[r2SCAN meta-GGA] α-TiCr2 (111), without spin polarization: E_surf = 3.41 J/m²
[r2SCAN meta-GGA] PrNi5Sn (0001) (P63/mmc): E_surf = 1.55 J/m²
[r2SCAN meta-GGA] Sr2Cu2CoO2S2 (118) (I4/mmm) (remark: perhaps lowered by a distortion): E_surf = 0.76 J/m²
[r²SCAN+rVV10] PbZrO4 (101) (I41/a): E_surf = 1.36 J/m²
[r²SCAN+U] Sr4HgMn2O9 (10-11) (P321): E_surf = 1.00 J/m²
[r2SCAN meta-GGA] RbPt5Ge2 (001) (Immm): E_surf = 0.83 J/m²
[r²SCAN+rVV10] Cu2MgSnTe4 (001) (I-42m): E_surf = 0.41 J/m²
[r2SCAN meta-GGA] CrAu8 (110) (I4/mmm), t_film = 12.2 Å: E_surf = 0.98 J/m²